Calculated properties

r2SCAN+rVV10 predicts that Co2MnSi(111) [Fm-3m] on a CsN3(100) [I4/mcm] substrate has a minimum atom–atom distance between film and substrate of 1.96 Å.
r2SCAN+rVV10 predicts that CdS(10-10) [P63mc] on a SiC(100) [F-43m] substrate has a minimum atom–atom distance between film and substrate of 1.78 Å.
r2SCAN+rVV10 gives Pr2O2Te(102) [I4/mmm] on a Si3Ge(110) [P-4m2] [diamond structure (100)] substrate a minimum atom–atom distance between film and substrate of 1.68 Å and an interfacial dipole energy of -1.91 eV.
r2SCAN+rVV10 predicts that HfN(100) [Fm-3m] on a BeO(11-20) [P63mc] substrate has a minimum atom–atom distance between film and substrate of 1.85 Å and an interfacial dipole energy of -0.94 eV.
r2SCAN+rVV10 predicts that Cu3Al(100) [Pmmn] on a ZnSe(110) [F-43m] substrate has a minimum atom–atom distance between film and substrate of 2.37 Å and an interfacial dipole energy of 0.33 eV.
r2SCAN+rVV10 predicts that SiO2(100) [I-42d] on an InP(110) [F-43m] substrate has a minimum atom–atom distance between film and substrate of 1.68 Å.
r2SCAN+rVV10 gives Na(100) [Im-3m] on a CuGaO2(01-12) [R-3m] substrate a minimum atom–atom distance between film and substrate of 2.36 Å and an interfacial dipole energy of -1.02 eV.
r2SCAN+rVV10 gives WC(10-10) [P-6m2] on a GaN(100) [F-43m] substrate a minimum atom–atom distance between film and substrate of 1.39 Å and an interfacial dipole energy of -1.55 eV.
r2SCAN+rVV10 predicts that NiTe2(0001) [P-3m1] on a GeSb2Te4(0001) [R-3m] substrate has a minimum atom–atom distance between film and substrate of 3.64 Å and an interfacial dipole energy of 0.168 eV.
r2SCAN+rVV10 predicts that Co2Si(001) [Pnma] on a MgPdF6(01-12) [R-3] substrate has a minimum atom–atom distance between film and substrate of 1.61 Å and an interfacial dipole energy of -2.98 eV.
r2SCAN+rVV10 predicts that P6/mmm BaAg5(10-10) on P4mm BaTiO3(210) has a minimum atom–atom distance between film and substrate of 2.49 Å and an interfacial dipole energy of -0.307 eV.
r2SCAN+rVV10 predicts that TaIr3(100) [Pm-3m] on a Ba2In2O5(100) [Ima2] substrate has a minimum atom–atom distance between film and substrate of 1.82 Å and an interfacial dipole energy of -0.91 eV.
r2SCAN+rVV10 gives TaN(10-10) [P-6m2] on a Ca4Bi2O(001) [I4/mmm] substrate a minimum atom–atom distance between film and substrate of 2.64 Å and an interfacial dipole energy of 1.22 eV.
r2SCAN+rVV10 gives SiC(100) [F-43m] on an InGaAs2(100) [P-4m2] [zincblende (110)] substrate a minimum atom–atom distance between film and substrate of 1.83 Å.
r2SCAN+rVV10 gives CoPt(001) [P4/mmm] on a Si3Ge(110) [P-4m2] [diamond structure (100)] substrate a minimum atom–atom distance between film and substrate of 2.16 Å and an interfacial dipole energy of -0.22 eV.
r2SCAN+rVV10 predicts that In(101) [I4/mmm] on a MgTiO3(0001) [R-3] substrate has a minimum atom–atom distance between film and substrate of 2.41 Å and an interfacial dipole energy of 0.720 eV.
r2SCAN+rVV10 gives VIr3(100) [Pm-3m] on a Ca2ZnN2(001) [I4/mmm] substrate a minimum atom–atom distance between film and substrate of 1.81 Å and an interfacial dipole energy of 3.81 eV.
r2SCAN+rVV10 predicts that Pm-3m VIr3(111) on P-3m1 PtS2(0001) has a minimum atom–atom distance between film and substrate of 2.27 Å and an interfacial dipole energy of 0.02 eV.
r2SCAN+rVV10 predicts that Fm-3m Cu(111) on R-3m Bi2Te3(0001) has a minimum atom–atom distance between film and substrate of 2.70 Å.
r2SCAN+rVV10 predicts that ZrTe3(001) [P21/m] on a Ca2V2O7(001) [P-1] substrate has a minimum atom–atom distance between film and substrate of 2.97 Å and an interfacial dipole energy of 0.05 eV.
r2SCAN+rVV10 predicts that BN(0001) [P63/mmc] on a BAs(111)B [F-43m] substrate has a minimum atom–atom distance between film and substrate of 3.52 Å.
r2SCAN+rVV10 gives In(101) [I4/mmm] on an AlInP2(100) [P-4m2] [zincblende (110)] substrate a minimum atom–atom distance between film and substrate of 2.56 Å and an interfacial dipole energy of -0.85 eV.
r2SCAN+rVV10 gives Ta2Ni(110) [I4/mcm] on a GeTe(11-20) [R3m] substrate a minimum atom–atom distance between film and substrate of 2.61 Å and an interfacial dipole energy of -0.90 eV.
r2SCAN+rVV10 predicts that TiN(100) [Fm-3m] on a Bi2Se3(0001) [R-3m] substrate has a minimum atom–atom distance between film and substrate of 2.88 Å and an interfacial dipole energy of -1.68 eV.